1. Fr₄RuO₄ [I4/m]: r2SCAN+rVV10 ab-plane effective electron mass 12 m₀
2. TlCaBiI₆ [P312]: r2SCAN+rVV10 ab-plane effective electron mass 0.94 m₀, electron effective mass along c 0.47 m₀